DFT results

Formula; Symmetry; Functional; Remark; Net moment per formula unit [μB]
ThPu2C2; R-3m; DFT (r2SCAN); -; 0.00
trigonal H1 O1 Tl1; No. 156; rev-vdW-DF2; -; 0.00
cubic Cu1 Fe1 Hf2; No. 225; DFT-PBEsol; -; 0.24
Na2Nb4O11; R-3c; DFT (r2SCAN); -; 0.00
cubic Cr1 Mn3 Nb12; No. 202; DFT (r2SCAN); -; 7.40
tetragonal As1 Cu4 Ge3 La2; No. 99; DFT (r2SCAN); -; 0.00
tetragonal Ge1 Ni8 Si12 Zn3; No. 119; DFT (r2SCAN); -; 0.00
tetragonal Ir1 Rh1 Sc2; No. 123; DFT-PBEsol; -; 0.00
HoAgTi2O6; Pm; DFT (r2SCAN); 4f moments left out; 0.00
W2MoReC4; Amm2; DFT-PBEsol; -; 0.00
tetragonal Al1 O4 V1; No. 82; r²SCAN+U; -; 0.00
orthorhombic Ga3 O6 Tl1; No. 33; r²SCAN+rVV10; -; 0.00
RhBe5; F-43m; DFT (r2SCAN); -; 0.00
tetragonal Be2 La3 N11 P4; No. 100; DFT (r2SCAN); -; 0.00
tetragonal Cu1 Pt2 Ti1; No. 139; r²SCAN+rVV10; -; 0.00
cubic Ir1 Rh1 Tb2; No. 225; DFT (r2SCAN); 4f moments left out; 0.00
tetragonal Ga5 Mn2; No. 127; DFT (r2SCAN); the magnetic order is undecided; 5.13
RbTlCl2; Fm-3m; DFT (r2SCAN); -; 0.00
tetragonal Be1 Mn1 Se2; No. 122; RS-DDH; -; 0.00
orthorhombic O4 Ta1 Ti1; No. 65; PBE+rVV10L; -; 0.68
hexagonal Sn3 Zr5; No. 193; DFT (r2SCAN); -; 0.00
trigonal Co1 Ni1 Ru1; No. 156; revPBE; doubtful; 0.00
tetragonal EuVO4; No. 141; B3LYP; -; 6.0
orthorhombic Al1 Ce1; No. 63; PBEsol+SOC; -; 0.48
tetragonal Li1 O6 Sr2 Tc1; No. 87; DFT (r2SCAN); -; 0.00
tetragonal N2 Sc1 Zr1; No. 123; DFT-PBEsol; -; 0.00
tetragonal Ta3 W4; No. 139; DFT (r2SCAN); -; 0.00
Fe4Co8Ga3Si; Pm-3m; DFT (r2SCAN); -; 21.07
monoclinic Co1 Cr2 Se6 Tl2; No. 12; DFT (r2SCAN); -; 5.33
orthorhombic H6 Ni1 Sr2; No. 64; DFT (r2SCAN); -; 0.00
beta-VO(PO4); -; hybrid DFT (HSE06); -; 0.00
hexagonal Li1 Nb1 Pd6; No. 194; DFT (r2SCAN); -; 0.00